Formula & Theory & Unit cell volume (Z = 4) [Å³] \\
\hline
rock-salt potassium iodide & GGA-PBE & 371.2 \\